Computed values

crystal & space group & case & functional & remark & half the trace of the surface stress tensor (tensile positive) [N/m] \\
\hline
CuPrSb$_{2}$ & No. 129 & (001) surface, terminated by a half-occupied layer of Sb, with Pr beneath & DFT (r2SCAN) & - & 0.1 \\
CaNiGe & P4/nmm & (001) surface, ending in Ca over Ge & DFT (r2SCAN) & - & 0.8 \\
PtRhMg$_{2}$ & No. 225 & (100) surface, terminated by a half-occupied layer of RhPt, with 2 Mg beneath & DFT (r2SCAN) & - & 0.5 \\
Zr3P & P42/n & (110) surface, ending in 2 Zr over ZrP & DFT (r2SCAN) & - & 1.6 \\
alpha-PtTi & - & (001) surface, Ti-terminated, with Pt beneath & DFT (r2SCAN) & - & 1.5 \\
DyCs$_{2}$Cl$_{5}$ & No. 62 & (001) surface, Cs-terminated, with Cl and 2 Cl beneath & r2SCAN+rVV10 & 4f levels left out & 0.1 \\
La$_{6}$N$_{3}$SeS$_{2}$ & No. 12 & (001) surface, terminated by a half-occupied layer of Se, with La beneath & DFT (r2SCAN) & - & 0.6 \\
Sr4IrO6 & R-3c & (11-20) surface, ending in 2 Sr over 2 O & DFT (r2SCAN) & - & 0.1 \\